We ran r2SCAN+D3(BJ) on cubic Rb2CaMgF6 [Fm-3m] and found that its softest optical mode frequency at q = 0 (negative if unstable) is 85.95 cm^-1, its orientationally averaged electronic relative permittivity ε_r,∞ is 2.130, its n_∞ (orientational average) is 1.460 and its linear birefringence (e-ray index minus o-ray index) is 0.000.
When monoclinic MgCu2GeSeTe3 [Cm] (in the MgCu2SiSeTe3 lattice) is calculated with PET-MAD-S 1.6+D3(BJ) (machine-learned potential), the softest optical mode frequency at q = 0 (negative if unstable) is 48.03 cm^-1.
We ran SevenNet-0 (machine-learned potential) on trigonal YHfNbO6 [P-31c] and found that its softest optical mode frequency at q = 0 (negative if unstable) is 56.98 cm^-1.
We ran DFT-PBEsol on rhombohedral LiYSSe [R3m] and found that its softest optical mode frequency at q = 0 (negative if unstable) is 136.5 cm^-1, its isotropic average of the lattice thermal conductivity tensor at 300 K is 2.566 W/m-K, its 300 K lattice thermal conductivity (LTC) transverse to the c axis is 3.265 W/m-K, its κ_L along the c axis at 300 K is 1.167 W/m-K and its κ_l,avg (300 K, no isotope scattering) is 2.587 W/m-K.